First-principles data

r2SCAN meta-GGA gives GaAlP2 (P-4m2) a cell volume per atom of 20 Å3/atom.
r2SCAN meta-GGA predicts that Ag5Au4Ga (P-1) has an electric field gradient (EFG) Vzz at gallium nuclei of 2.43 ×10²¹ V/m², an EFG asymmetry parameter η at the Ga site of 0.52, a magnitude of the Ga quadrupole coupling constant of 10.1 MHz and a highest NQR transition frequency for Ga of 5.25 MHz.
PET-OMat-S (machine-learned potential) predicts that La2RuRhGe2 (P-4m2) (remark: without LO-TO splitting) has a top zone-centre optical mode of 224 cm-1.
r2SCAN meta-GGA gives Ni5Ga3 (Cmmm) an ωp (E ∥ a) of 4.5 eV, a Drude plasma frequency along b of 3.7 eV and a c-axis plasma frequency of 4.0 eV.
r2SCAN+rVV10 gives tetragonal germanium ditelluride (GeTe2) (I-42d) a vibrational Helmholtz energy A_vib at 50 K of 20 meV atom⁻¹, a vibrational Helmholtz energy A_vib at 100 K of 12 meV atom⁻¹, a vibrational Helmholtz energy A_vib at 200 K of -18 meV atom⁻¹, a vibrational Helmholtz energy A_vib at 298 K of -60 meV atom⁻¹, a vibrational Helmholtz energy A_vib at 600 K of -231 meV atom⁻¹ and a vibrational Helmholtz energy A_vib at 1000 K of -519 meV atom⁻¹.
DFT (PBEsol) gives tetragonal Al8NiCoRh6 (I4/mmm) ((001) biaxial strain, ε = +1.5%) a theoretical energy band gap of 0.0 eV.
r2SCAN meta-GGA predicts that tetragonal GaRu2Ge (P4/mmm) (remark: metallic, and in good metals electrons carry most of the heat) has a PBEsol Wiedemann-Franz electronic thermal conductivity κel at 300 K of 59 W m⁻¹ K⁻¹, a K/G of 2.61, a longitudinal acoustic velocity of 5.73 km s⁻¹, a speed of sound (transverse waves) of 2.88 km s⁻¹, a Debye-averaged speed of sound of 3.23 km s⁻¹, a θD of 404 K and a minimal lattice thermal conductivity (k_min) of 1.1 W m⁻¹ K⁻¹.
r2SCAN meta-GGA predicts that orthorhombic IrGdGe2 (Immm) has a G of 61.3 GPa, a tensile modulus of 159 GPa, a Poisson's ratio ν of 0.30, a density ρ of 10.7 g cm⁻³, a modulus of hydrostatic compression of 131 GPa and a universal anisotropy index (5G_V/GR + KV/KR − 6) of 0.45.